Calculated properties

| compound | symmetry | method | compression modulus [GPa] |
|---|---|---|---|
| TiMo5Ge2 | P-4m2 | DFT-r2SCAN | 234 |
| CuAu2F8 | P21/c | DFT-r2SCAN | 30 |
| La$_3$Y$_3$MgS$_8$ (lanthanum yttrium magnesium sulfide) | No. 166 | DFT-r2SCAN | 80 |
| VRhSb | F-43m | DFT-r2SCAN | 144 |
| La$_3$Rh$_2$Pt$_2$Ge$_4$ (lanthanum rhodium platinum germanide) | No. 71 | DFT-r2SCAN | 120 |
| Sr2Pd4Zn5 | Fmmm | DFT-r2SCAN | 77 |
| Zr$_3$CuBe$_5$ intermetallic | No. 189 | DFT-r2SCAN | 125 |
| CdTa$_3$S$_6$ (cadmium tantalum sulfide) | No. 182 | DFT-r2SCAN | 75 |
| CsTa8B2Te8 | P4/m | DFT-r2SCAN | 28 |
| Sc5Ti6B10C6 | P3m1 | r²SCAN+rVV10 | 224 |
| Nb$_2$VMo intermetallic | No. 123 | DFT-PBEsol | 207 |
| Hf$_5$ZnIn$_4$ intermetallic | No. 123 | DFT-r2SCAN | 109 |